{"compound": "RhHfGe", "space_group": "P-62m", "method": "LAK", "unit cell volume [Å³]": 151.7, "number of formula units Z": 3, "volume per atom [Å³]": 16.85}